tetragonal Cu$_2$GaAlS$_4$ in I$\bar{4}$, electrons in the conduction band by HSE06 + spin-orbit coupling => Seebeck coefficient α for a doping density of 1e+18/cm³ at 600 K -398 μV K⁻¹, Seebeck coefficient α for a doping density of 1e+19/cm³ at 600 K -209 μV K⁻¹, Seebeck coefficient α for a doping density of 1e+20/cm³ at 600 K -73 μV K⁻¹